Computed values

| crystal | space group | case | method | result |
|---|---|---|---|---|
| MnWO4 | No. 13 | - | BLYP | elastic constant C33 241 GPa; elastic constant C44 49.9 GPa; elastic constant C66 18.1 GPa |
| V6CrRu5 | No. 71 | - | r2SCAN | second-order elastic constant C44 105 GPa; second-order elastic constant C55 120 GPa; second-order elastic constant C66 105 GPa |
| BiMnSe3 | P21/m | - | r2SCAN+rVV10 | vibrational free energy at 50 K 20 meV/atom; vibrational free energy at 100 K 13 meV/atom; vibrational free energy at 200 K -15 meV/atom; vibrational free energy at 298 K -54 meV/atom; vibrational free energy at 600 K -219 meV/atom; vibrational free energy at 1000 K -498 meV/atom |
| CuAl35As36 | No. 164 | - | r2SCAN | magnetic moment per atom 0.00 μ_B/atom |
| Sn6TeSe | No. 25 | +1.6% biaxial strain parallel to (010) | PBEsol | unit-cell edge length a 4.392 Å; lattice constant b 5.999 Å; lattice parameter c 17.28 Å; ρ 6.702 g/cm^3; average nearest-neighbor distance 2.976 Å; shortest Sn–X distance (X in the first shell) 2.873 Å |
| Ti2S | No. 62 | - | r2SCAN | shortest Ti–S distance 2.40 Å |
| Zn3Sb2 | No. 12 | (100) facet, Zn-terminated, with ZnSb beneath | r2SCAN+rVV10 | γ_surf 0.63 J/m² |
| Al3BC | No. 194 | - | r2SCAN | heat of formation -0.19 eV per atom |